CePt (Cmcm) by r2SCAN → total spin moment 0.83 μB per formula unit
Ru4Si7 (R3) by r2SCAN → total spin moment 0.00 μB per formula unit
FeCoNi2B2 (P-42m) by PBEsol (remark: the magnetic order is undecided) → total spin moment 2.85 μB per formula unit
VInSbF6 (P3) by HSE12s → total spin moment 3.00 μB per formula unit
HgCo2O4 (Pmma) by PBE → total spin moment 0.00 μB per formula unit
LaRh2Ge2 (I4/mmm) by r2SCAN → total spin moment 0.00 μB per formula unit
Ag2CoIO6 (R3) by r2SCAN+U → total spin moment 0.00 μB per formula unit
B1 BaO by r2SCAN+rVV10 → total spin moment 0.00 μB per formula unit
CoIr2 (R-3m) by r2SCAN (remark: the magnetic order is undecided) → total spin moment 2.14 μB per formula unit
In3GaSe4S2 (I4_1/amd) by r2SCAN+rVV10 → total spin moment 0.00 μB per formula unit
Ir2Zn2B (Immm) by BEEF-vdW → total spin moment 0.00 μB per formula unit
Rb2TlFeF6 (Fm-3m) by PBE+U → total spin moment 0.00 μB per formula unit
Hf3C (Immm) by rev-vdW-DF2 → total spin moment 0.00 μB per formula unit
Cr2OsO6 (P42/mnm) by PBE+U → total spin moment 0.00 μB per formula unit
CsSbS2 (C2/c) by r2SCAN+rVV10 → total spin moment 0.00 μB per formula unit
PrAgO (P4/nmm) by PBEsol (remark: another spin order may be lower) → total spin moment 1.99 μB per formula unit
Ca2Fe3O8 (P-1) by r2SCAN+U → total spin moment 0.00 μB per formula unit
Ce3Si5 (P-62m) by r2SCAN (remark: the magnetic order is undecided) → total spin moment 3.0 μB per formula unit
La3Ni (Pnma) by r2SCAN+D3 → total spin moment 0.00 μB per formula unit
Li2Ca2Sc3Ni4Zn3Sb7 (I-4m2) by HSE06 → total spin moment 0.00 μB per formula unit
Ce5P4S (Immm) by PBEsol+U+SOC → total spin moment 1.78 μB per formula unit
FePt4Pd4 (I4/mmm) by vdW-DF-cx → total spin moment 5.47 μB per formula unit
Ra3SbN (Pm-3m) by r2SCAN+rVV10 → total spin moment 0.00 μB per formula unit
CuS (Pm-3m) by PBE → total spin moment 0.00 μB per formula unit
(H3O)Cs2(HSO4)(SO4)·H2O (P1) by r2SCAN → total spin moment 0.00 μB per formula unit
CoMn3Ni4 (P4/mmm) by BLYP (remark: not the ground state) → total spin moment 7.71 μB per formula unit
Nb3BeC (Cmcm) by r2SCAN → total spin moment 0.00 μB per formula unit
SmNbO4 (C2/c) by MVS (remark: other calculations of this phase find no net moment) → total spin moment 5.00 μB per formula unit
CoPt4Ni3 (I4/mmm) by r2SCAN → total spin moment 6.3 μB per formula unit
Mg7Pt9 (P4/mmm) by r2SCAN → total spin moment 0.00 μB per formula unit
V4Cr3Co (Pmmm) by r2SCAN → total spin moment 1.2 μB per formula unit
Tl3Mn2VTe6 (C2/m) by r2SCAN+rVV10 → total spin moment 10.41 μB per formula unit